{"formula": "Co2Ni2GeSi", "sg": "P4mm", "case": "on the lattice of Pt2Ni2GeSi", "xc": "MACE-MPA-0 (machine-learned potential)", "elastic stiffness c44 [GPa]": 41.22, "Poisson's ratio (Hill)": 0.300, "longitudinal sound speed in the polycrystalline material [km s⁻¹]": 4.421, "v_t (polycrystal) [km s⁻¹]": 2.364, "Debye temperature Θ_D from the average sound velocity [K]": 330.9}